## Y5Te(110) surface (No. 123), 8.0 Å thin film
PET-OMat-S (machine-learned potential) results
γ_surf: 0.69 J/m2

## zircon-type ScVO4 (I41/amd), (110) surface, ending in 2 O over ScV
r2SCAN results
γ_surf: 0.85 J/m2

## Li4CaMg2Si2N6 (C2/m), (201) surface
r2SCAN results
γ_surf: 1.12 J/m2

## BeHgTe2(010) surface (No. 33)
r2SCAN+rVV10 results
γ_surf: 0.35 J/m2

## IrCs3F6(010) surface (No. 12), 12.8 Å thin film
PBEsol results
γ_surf: 0.25 J/m2

## beta-wolfram(321) surface
r2SCAN results
γ_surf: 3.83 J/m2
experimental value: W (bcc, Im-3m): mean surface energy = 2.8 J/m²

## Ir2AlO6(001) surface (No. 60)
r2SCAN results
γ_surf: 1.75 J/m2

## alpha-quartz silicon(IV) oxide(0001) surface (No. 154), 7.3 Å thin film
r2SCAN+rVV10 results
remark: doubtful: it includes the strain energy of another functional's geometry
γ_surf: 2.69 J/m2
experimental value: SiO2 (quartz, P3121): mean surface energy = 0.78 J/m² (powder)

## SnAg2Lu2(100) surface (No. 127)
r2SCAN results
γ_surf: 1.13 J/m2

## Cu4NiCo(11-20) surface (No. 166), 5.7 Å thin film
PBEsol results
γ_surf: 1.48 J/m2

## CaWO4 (I41/amd), (100) surface, 7.4 Å film
HSE06 results
γ_surf: 0.35 J/m2

## Fe3Hf2Si(0001) surface (No. 194)
r2SCAN+rVV10 results
γ_surf: 2.91 J/m2

## Ta2Ni4O9(10-12) surface (No. 165)
r2SCAN results
γ_surf: 1.20 J/m2

## Ga4NAs2Sb(100) surface (No. 121), 8.3 Å thin film
PET-OMat-S+D3(BJ) (machine-learned potential) results
remark: doubtful: the cells may differ in a second way, such as a distortion that only some of them made, so their differences needn't come from the stated change
γ_surf: 1.12 J/m2

## hexagonal SnFe3(10-11) surface, terminated by 2 Fe over Sn
r2SCAN results
γ_surf: 1.63 J/m2

## Ag2HgSnTe2Se2 (C2), (001) surface
r2SCAN+rVV10 results
γ_surf: 0.36 J/m2

## CaAg2TeSe4 (Imma), (110) surface, 8.5 Å film
LDA results
remark: doubtful: it includes the strain energy of another functional's geometry
γ_surf: 0.42 J/m2

## TiTa2B2 (P4/mbm), (101) surface
r2SCAN results
γ_surf: 3.39 J/m2

## NbCa4Li3Si4(210) surface (No. 215)
r2SCAN results
remark: may be polar
γ_surf: 0.83 J/m2

## MgSrSi(101) surface (No. 62)
r2SCAN results
γ_surf: 0.72 J/m2

## karrooite (MgTi2O5) (Cmcm), (001) surface
r2SCAN results
γ_surf: 0.84 J/m2

## Au3BaGe(100) surface (No. 129), terminated by a half-occupied layer of Au over BaAuGe
r2SCAN results
γ_surf: 0.60 J/m2

## BeCdS2(010) surface (No. 26), terminated by Cd over S
r2SCAN results
γ_surf: 0.57 J/m2

## Fe3GaAl2 (P63/mmc), (0001) surface
r2SCAN results
γ_surf: 1.77 J/m2